Simulation summary

Q: What does PBEsol+D3 give for CrB-type CaSi?
A: The volume of the conventional unit cell is 181.2 Å³ and the number of formula units Z is 4.

Task: estimate the MACE-MPA-0 (machine-learned potential) result for VTiGe2Si2 (C2, No. 5).
Answer: volume of the conventional unit cell (12 atoms) 172.1 Å³

Q: What does DFT-LDA give for IrNaSe2 (R-3m, No. 166)?
A: The volume of the conventional unit cell (hexagonal axes) is 236.4 Å³ and the number of atoms in the cell is 12.

Task: estimate the PET-MAD-S 1.6 (machine-learned potential) result for YMg3 (Pm-3m, No. 221).
Answer: volume of the conventional unit cell (Z = 1) 102.4 Å³

Task: estimate the r²SCAN+rVV10 result for CsSb2I7 (Fmm2, No. 42).
Answer: volume of the conventional unit cell 1763 Å³ and number of atoms in the cell 40

Task: estimate the r²SCAN0 result for L12 Pd3Fe.
Answer: volume of the conventional unit cell (4 atoms) 57.24 Å³

Task: estimate the DFT (PBEsol) result for InNi2PdCo (P3m1, No. 156).
Answer: volume of the conventional unit cell 71.28 Å³ and number of formula units Z 1

Task: estimate the PET-MAD-S 1.6 (machine-learned potential) result for TiVGeSi3 (C2).
Answer: volume of the conventional unit cell 163.2 Å³ and number of formula units Z 2

Task: estimate the HSE12 result for In5Cu2Ag (Cm, No. 8).
Answer: volume of the conventional unit cell 332.6 Å³, number of atoms in the cell 16 and volume per atom 20.79 Å³

Q: What does EAM (force field) give for W8Ta2Zr (C2/m, No. 12)?
A: The volume of the conventional unit cell is 364.5 Å³, the number of formula units Z is 2 and the volume per atom is 16.57 Å³.

Q: What does MACE-MPA-0 (machine-learned potential) give for Zr2NaN3 (P-3m1, No. 164)?
A: The volume of the conventional unit cell (6 atoms) is 79.78 Å³ and the volume per atom is 13.30 Å³.

Q: What does PET-OMAD-S (machine-learned potential) give for Ag7Au3 (C2/m, No. 12)?
A: The volume of the conventional unit cell is 333.6 Å³, the number of formula units Z is 2 and the volume per atom is 16.68 Å³.

Q: What does BLYP give for Ga2Al3As5 (R3m)?
A: The volume of the conventional unit cell (hexagonal axes, 30 atoms) is 752.4 Å³.

Task: estimate the DFT (r2SCAN) result for Ga8C (P-1, No. 2).
Answer: volume of the conventional unit cell 1354 Å³ and number of formula units Z 8

Q: What does DFT (r2SCAN) give for NaOH (Pnma, No. 62)?
A: The volume of the conventional unit cell (Z = 4) is 119.3 Å³.

Task: estimate the hybrid DFT (HSE06) result for Zr2C (P-31m, No. 162).
Answer: volume of the conventional unit cell (9 atoms) 151.3 Å³ and volume per atom 16.81 Å³

Q: What does MACE-MPA-0 (machine-learned potential) give for SrMg2S3 (P-3m1, No. 164)?
A: The volume of the conventional unit cell (6 atoms) is 125.2 Å³.

Q: What does DFT-LDA give for Janus SnSSe (P3m1, No. 156)?
A: The volume of the conventional unit cell is 69.51 Å³ and the number of atoms in the cell is 3.

Q: What does BEEF-vdW give for Bi2CoLa4 (I4/mmm, No. 139)?
A: The volume of the conventional unit cell (Z = 2) is 462.1 Å³.

Q: What does PET-OMAD-S (machine-learned potential) give for CaGe2 (P-3m1)?
A: The volume of the conventional unit cell is 67.41 Å³, the number of formula units Z is 1 and the volume per atom is 22.47 Å³.

Q: What does r²SCAN+rVV10 give for Bi2WO10Te2 (C2/c, No. 15)?
A: The volume of the conventional unit cell (Z = 4) is 851.4 Å³.

Task: estimate the PET-OMat-S+D3(BJ) (machine-learned potential) result for ScYB2S6 (R-3, No. 148).
Answer: volume of the conventional unit cell (hexagonal axes) 602.4 Å³ and number of formula units Z 3

Task: estimate the SevenNet-l3i5 (machine-learned potential) result for InZnNiSb (P3m1, No. 156).
Answer: volume of the conventional unit cell 79.71 Å³ and number of atoms in the cell 4

Task: estimate the PBE+D3(BJ) result for NbYAs2Cl2 (P-6m2, No. 187).
Answer: volume of the conventional unit cell 126.6 Å³ and number of formula units Z 1